BaAl4Se7 [Pc] | r2SCAN+rVV10 | stiffness coefficient c$_{11}$ 74.8 GPa | stiffness coefficient c$_{12}$ 23.6 GPa | stiffness coefficient c$_{13}$ 18.8 GPa | stiffness coefficient c$_{22}$ 67.2 GPa | stiffness coefficient c$_{23}$ 18.1 GPa | stiffness coefficient c$_{33}$ 57.6 GPa
triclinic CoSe$_6$Ta$_2$ [P-1, no. 2] | r2SCAN+rVV10 | stiffness coefficient c$_{24}$ 3.6 GPa | stiffness coefficient c$_{25}$ 1.8 GPa | stiffness coefficient c$_{26}$ 1.6 GPa | stiffness coefficient c$_{34}$ 12.7 GPa | stiffness coefficient c$_{35}$ -1.7 GPa | stiffness coefficient c$_{36}$ -2.4 GPa
NiRuZnAl [Pmmm] | r²SCAN | stiffness coefficient c$_{44}$ 78.7 GPa | stiffness coefficient c$_{55}$ 143 GPa | stiffness coefficient c$_{66}$ 134 GPa
ternary skutterudite Ge$_3$Ir$_2$Se$_3$ | r²SCAN | stiffness coefficient c$_{15}$ 0.5 GPa
MgRuF6 [R-3] | r²SCAN | stiffness coefficient c$_{11}$ 57.4 GPa | stiffness coefficient c$_{12}$ -8.5 GPa | stiffness coefficient c$_{13}$ 27.1 GPa | stiffness coefficient c$_{33}$ 92.5 GPa | stiffness coefficient c$_{44}$ 47.0 GPa | stiffness coefficient c$_{14}$ -21.5 GPa
orthorhombic CoLaNi [Imma, no. 74] | r²SCAN | stiffness coefficient c$_{44}$ 27.4 GPa | stiffness coefficient c$_{55}$ 33.8 GPa | stiffness coefficient c$_{66}$ 26.9 GPa
monoclinic barium hexaselenohypodiphosphate [P2$_1$/c, no. 14] | r2SCAN+rVV10 | stiffness coefficient c$_{44}$ 21.2 GPa | stiffness coefficient c$_{55}$ 22.0 GPa | stiffness coefficient c$_{66}$ 10.9 GPa | stiffness coefficient c$_{15}$ -4.0 GPa | stiffness coefficient c$_{25}$ -0.8 GPa | stiffness coefficient c$_{35}$ 0.6 GPa
CaMn2SnO6 [R3] | r2SCAN+U | stiffness coefficient c$_{15}$ 9.8 GPa
Y2Fe2C3 [C2/m] | r²SCAN | stiffness coefficient c$_{44}$ 47.0 GPa | stiffness coefficient c$_{55}$ 88.3 GPa | stiffness coefficient c$_{66}$ 89.6 GPa | stiffness coefficient c$_{15}$ -27.6 GPa | stiffness coefficient c$_{25}$ 14.5 GPa | stiffness coefficient c$_{35}$ 38.4 GPa
triclinic BaSiTe$_3$ [P-1, no. 2] | r2SCAN+rVV10 | stiffness coefficient c$_{24}$ -0.4 GPa | stiffness coefficient c$_{25}$ -6.3 GPa | stiffness coefficient c$_{26}$ -2.4 GPa | stiffness coefficient c$_{34}$ -9.6 GPa | stiffness coefficient c$_{35}$ -3.9 GPa | stiffness coefficient c$_{36}$ 2.8 GPa
Pd2AuO4 [I41/a] | r²SCAN | stiffness coefficient c$_{16}$ 8.0 GPa
C10H28Cl4P4Si [P-1] | r2SCAN+rVV10 | stiffness coefficient c$_{24}$ -0.8 GPa | stiffness coefficient c$_{25}$ 0.3 GPa | stiffness coefficient c$_{26}$ -0.9 GPa | stiffness coefficient c$_{34}$ -1.3 GPa | stiffness coefficient c$_{35}$ 3.5 GPa | stiffness coefficient c$_{36}$ -0.9 GPa
orthorhombic lead zirconate [Pnma, no. 62] | r²SCAN | stiffness coefficient c$_{11}$ 256 GPa | stiffness coefficient c$_{12}$ 111 GPa | stiffness coefficient c$_{13}$ 118 GPa | stiffness coefficient c$_{22}$ 264 GPa | stiffness coefficient c$_{23}$ 137 GPa | stiffness coefficient c$_{33}$ 228 GPa
C20H30N2O6P2 [P-1] | r2SCAN+rVV10 | stiffness coefficient c$_{44}$ 9.1 GPa | stiffness coefficient c$_{55}$ 11.1 GPa | stiffness coefficient c$_{66}$ 4.0 GPa | stiffness coefficient c$_{14}$ 3.1 GPa | stiffness coefficient c$_{15}$ -1.1 GPa | stiffness coefficient c$_{16}$ -1.7 GPa
triclinic manganese(III) fluoride [P-1, no. 2] | r2SCAN+U | stiffness coefficient c$_{24}$ 0.0 GPa | stiffness coefficient c$_{25}$ 1.6 GPa | stiffness coefficient c$_{26}$ -8.0 GPa | stiffness coefficient c$_{34}$ 3.1 GPa | stiffness coefficient c$_{35}$ 8.5 GPa | stiffness coefficient c$_{36}$ 16.3 GPa
Pd2PtIn [P4/mmm] | r²SCAN | stiffness coefficient c$_{11}$ 220 GPa | stiffness coefficient c$_{12}$ 160 GPa | stiffness coefficient c$_{13}$ 159 GPa | stiffness coefficient c$_{33}$ 220 GPa | stiffness coefficient c$_{44}$ 78.1 GPa | stiffness coefficient c$_{66}$ 67.5 GPa
layered double perovskite CuLa$_2$O$_6$Sn | r²SCAN | stiffness coefficient c$_{11}$ 265 GPa | stiffness coefficient c$_{12}$ 97.2 GPa | stiffness coefficient c$_{13}$ 104 GPa | stiffness coefficient c$_{22}$ 277 GPa | stiffness coefficient c$_{23}$ 106 GPa | stiffness coefficient c$_{33}$ 196 GPa
monoclinic Au$_2$GeTe$_2$ [P2$_1$/c, no. 14] | r2SCAN+rVV10 | stiffness coefficient c$_{11}$ 33.1 GPa | stiffness coefficient c$_{12}$ 25.4 GPa | stiffness coefficient c$_{13}$ 21.8 GPa | stiffness coefficient c$_{22}$ 35.3 GPa | stiffness coefficient c$_{23}$ 32.4 GPa | stiffness coefficient c$_{33}$ 60.5 GPa
rhombohedral Sc$_2$SiTe [R-3m, no. 166] | r²SCAN | stiffness coefficient c$_{11}$ 126 GPa | stiffness coefficient c$_{12}$ 39.7 GPa | stiffness coefficient c$_{13}$ 48.4 GPa | stiffness coefficient c$_{33}$ 120 GPa | stiffness coefficient c$_{44}$ 55.2 GPa | stiffness coefficient c$_{14}$ 15.3 GPa
hexagonal PdScSi [P-62m, no. 189] | r²SCAN | stiffness coefficient c$_{11}$ 230 GPa | stiffness coefficient c$_{12}$ 76.6 GPa | stiffness coefficient c$_{13}$ 112 GPa | stiffness coefficient c$_{33}$ 204 GPa | stiffness coefficient c$_{44}$ 86.0 GPa
C₁₄H₁₃CoNO₇ [P1̄, No. 2] | r2SCAN+rVV10 | stiffness coefficient c$_{45}$ 0.8 GPa | stiffness coefficient c$_{46}$ -0.8 GPa | stiffness coefficient c$_{56}$ -3.7 GPa
rhombohedral CrMoO$_3$ [R-3, no. 148] | r2SCAN+U | stiffness coefficient c$_{11}$ 299 GPa | stiffness coefficient c$_{12}$ 143 GPa | stiffness coefficient c$_{13}$ 182 GPa | stiffness coefficient c$_{33}$ 323 GPa | stiffness coefficient c$_{44}$ 137 GPa | stiffness coefficient c$_{14}$ -25.4 GPa
monoclinic Ag$_2$As$_2$O$_7$ [C2/c, no. 15] | r²SCAN | stiffness coefficient c$_{46}$ -16.4 GPa
UO2F2 [R-3m] | r2SCAN+rVV10 | stiffness coefficient c$_{11}$ 187 GPa | stiffness coefficient c$_{12}$ 101 GPa | stiffness coefficient c$_{13}$ 7.8 GPa | stiffness coefficient c$_{33}$ 17.8 GPa | stiffness coefficient c$_{44}$ 15.4 GPa | stiffness coefficient c$_{14}$ 6.0 GPa
monoclinic Cu$_2$GaSSe$_2$ [Cc, no. 9] | r²SCAN | stiffness coefficient c$_{46}$ -8.9 GPa